Simulation summary

HfRuBr6 (No. 162) by HSE06+BSE -> energy of the lowest bright exciton 2.424 eV